First-principles data

Q: What does r2SCAN+rVV10 give for monoclinic C4H10ClNO3 [P21, No. 4]?
A: The bulk modulus is 16 GPa.

Q: What does BLYP give for rhombohedral manganese(II) hexafluorotitanate [R-3, No. 148] (cell parameters taken from MnNiF6)?
A: The magnetic moment per atom is 0.62 μB per atom.

Q: What does DFT-PBEsol give for rhombohedral YCuSe2 [R-3m, No. 166] (remark: without LO-TO splitting)?
A: The highest-frequency Γ mode without LO–TO splitting is 327 cm^-1.

Task: estimate the DFT-r2SCAN result for the 119Sn Mössbauer resonance in tetragonal LaFe4Sn6 [I-42m, No. 121].
Answer: mean IS (vs. CaSnO3 or SnO2) 2.15 mm/s

Task: estimate the r2SCAN+rVV10 result for monoclinic FrIn4Br5 [C2/m, No. 12].
Answer: V_zz(Fr) 8.31 ×10²¹ V/m² and asymmetry parameter η of the Fr EFG tensor 0.92

Task: estimate the DFT-r2SCAN result for LaPt2P2 [I4/mmm].
Answer: unscreened Drude ħω_p 3.04 eV, lowest principal unscreened plasma frequency 2.23 eV, lowest plasmon energy 16.66 eV, percentage of solar radiation absorbed by an opaque slab 51 %, visible light transmittance of a 10 nm film 27 % and spectral width of the hyperbolic regime 0.00 eV

Q: What does r2SCAN+rVV10 give for cubic PtBi3 [Im-3, No. 204]?
A: The CIELAB lightness L* is 82, the CIELAB a* is 2, the yellowness (b*) is 2 and the CIE 1976 a,b chroma is 3.

Task: estimate the DFT-HSE06 result for monoclinic BaSr5SSe3Te2 [Cm, No. 8] (-2.4% strain applied along the [100] axis) (remark: without LO-TO splitting).
Answer: highest-frequency Γ mode without LO–TO splitting 189 cm^-1

Q: What does DFT-HSE06 give for HgZn3S3Te [P3m1]?
A: The formation energy per atom is -0.64 eV per atom.

Task: estimate the r2SCAN with HSE06 band edges result for Mg on Al's site in ZnInAlO4 [Cmcm] (remark: further charges may be stable).
Answer: acceptor ionization energy (0/-) 1.39 eV and trap depth E_c − E_t (0/-) 1.94 eV

Task: estimate the r2SCAN + SOC result for holes in Ag3AsSe4 [I-42m] (remark: The undoped crystal's own electrons and holes change the coefficient by 10 μV/K or more up to 10¹⁹ per cm³ at 300 K, up to 10²⁰ at 600 K and up to 10²⁰ at 900 K, and the second set's often at heavier doping and lower temperature too. Those values, of which some even have their sign reversed, hang on the gap, and on giving electrons and holes the same relaxation time. r2SCAN usually makes a gap too narrow. HSE06 gives these bands a gap of 0.56 eV).
Answer: Seebeck coefficient α for a doping density of 1e+18/cm³ at 600 K -48 μV/K, Seebeck coefficient α for a doping density of 1e+19/cm³ at 600 K 43 μV/K, Seebeck coefficient α for a doping density of 1e+20/cm³ at 600 K 274 μV/K and Seebeck coefficient α for a doping density of 1e+21/cm³ at 600 K 152 μV/K

Task: estimate the DFT-HSE06 result for a Pb_Ta center in monoclinic Ba2LaTaO6 [C2/m, No. 12] (1/4 substitution).
Answer: computed widest gap in the density of states around E_F 3.517 eV, computed occupied-unoccupied gap 0.000 eV, total spin magnetic moment of the cell 1 μ_B and highest spin magnetic moment among all atomic sites 0.172 μ_B

Task: estimate the DFT-r2SCAN result for kröhnkite (Na2Cu(SO4)2·2H2O).
Answer: elastic constant C11 67.5 GPa, elastic constant C12 27.0 GPa, elastic constant C13 28.1 GPa, elastic constant C22 93.2 GPa, elastic constant C23 27.2 GPa and elastic constant C33 92.2 GPa

Task: estimate the DFT-HSE06 result for a Cu_i center in Mg14.29Al28.57O57.14 glass (⟨…⟩ over sites) (remark: this method failed its lab check; a learned potential made the glass; often metastable).
Answer: trap level E_t − E_v (3+/2+) -0.14 eV and trap depth E_c − E_t (3+/2+) 5.32 eV

Task: estimate the DFT-r2SCAN result for orthorhombic NdCoAl4 [Pmma, No. 51].
Answer: shear modulus G 72.0 GPa, elastic modulus 174 GPa, Poisson's ratio ν 0.20, ρ 4.91 g/cm^3, bulk modulus (K) 97.2 GPa and universal anisotropic index 0.25

Task: estimate the DFT-r2SCAN result for ZrFeCo [Imma].
Answer: reflectance at a wavelength of 450 nm 55 %, reflectance at a wavelength of 550 nm 59 %, reflectance at a wavelength of 633 nm 58 % and reflectance at a wavelength of 650 nm 59 %

Task: estimate the DFT-HSE06 result for the (001) monoclinic ordered Sn0.5Ge0.25Si0.25 surface [P21/m, No. 11] (20.9-Å-thick slab passivated with hydrogen).
Answer: computed minimum direct band gap 0.868 eV

Q: What does DFT-r2SCAN give for monoclinic Sc6P2N [P21/c, No. 14]?
A: The bulk modulus is 93 GPa.

Q: What does PET-OMat-S (machine-learned potential) give for orthorhombic Ba2Fe13O22 [Cmce, No. 64]?
A: The V/N is 11.6 Å3/atom.

Task: estimate the DFT-r2SCAN result for Zr2CrIn [P4/mmm].
Answer: product of resistivity and electron mean free path along the least favourable axis 31.6 ×10⁻¹⁶ Ω m² and current spin polarisation P -28 %

Q: What does WC give for rhombohedral Mg4PdAg2 [R-3m, No. 166]?
A: The computed E_g is 0.00 eV.

Task: estimate the r2SCAN+rVV10 result for orthorhombic La4SbP2O [Cmcm, No. 63].
Answer: computed band gap with SOC 0.00 eV

Task: estimate the DFT-r2SCAN result for monoclinic Au2RuO3 [P21/c, No. 14].
Answer: ρ 11.30 g/cm^3, energy above the lowest-energy combination of other phases 51 meV atom⁻¹, cohesive energy 4.20 eV per atom and density of states at the Fermi energy 0.37 per eV per atom

Q: What does r2SCAN with HSE06 band edges give for a Li_i center in fluorite-type barium fluoride (remark: further charges may be stable)?
A: The emission FWHM at 300 K for hole capture in charge state 0 is 0.74 eV.

Q: What does r2SCAN+rVV10 give for monoclinic Na2YPaTe4 [P2/m, No. 10]?
A: The density of states at the Fermi level is 0.25 per eV per atom.

Q: What does DFT-PBEsol give for orthorhombic RbBeCl3 [Cmc21, No. 36] (+2.4% strain applied along the [001] axis)?
A: The lowest zone-centre optic mode frequency (negative when imaginary) is 34.81 cm^-1, the relative permittivity ε_r (electronic contribution, averaged over directions) is 2.549 and the isotropically averaged refractive index n(λ → ∞) is 1.597.

Q: What does r2SCAN+rVV10 give for C8H7N3O [P21/c]?
A: The average Bader volume of C is 9.9 Å³, the average Bader volume of H is 5.4 Å³, the average Bader volume of O is 16.5 Å³ and the average Bader volume of N is 14.0 Å³.

Q: What does vdW-DF-C09 give for orthorhombic MgRuGa [Pmmm, No. 47] (+0.8% biaxial strain parallel to (100)) (remark: without LO-TO splitting)?
A: The highest-frequency Γ mode without LO–TO splitting is 329 cm^-1.

Q: What does DFT-r2SCAN give for triclinic PdSi4P4 [P1, No. 1]?
A: The V/N is 18.0 Å3/atom.

Task: estimate the DFT-r2SCAN result for V_N-Y_Al in wurtzite aluminum nitride (remark: at or just beyond a band edge in HSE06).
Answer: trap level E_t − E_v (2-/3-) 5.31 eV

Task: estimate the r2SCAN+rVV10 result for CuS (0001) (P63/mmc) on a Cu (111) (Fm-3m) substrate, fit 2.
Answer: work per unit area to separate the interface into two free surfaces 1.80 J m⁻², minimum distance across the interface d_min 2.27 Å and contact potential across the interface 0.815 eV

Task: estimate the DFT-r2SCAN result for hexagonal Tb3Ru4Al12 [P63/mmc, No. 194].
Answer: total moment (4f moments not included) 0.76 μB per formula unit, magnetisation excluding the 4f contribution 0.028 T and percent spin polarization at the Fermi level excluding 4f moments 3